{"compound": "Ba2SrSb2", "space_group": "P-3m1", "method": "TASK", "hole effective mass (harmonic mean over directions) [m₀]": 0.473}
{"compound": "Br₆GeLi₂Sn", "space_group": "R3, no. 146", "method": "r2SCAN+rVV10", "enthalpy of formation [eV/atom]": -1.09}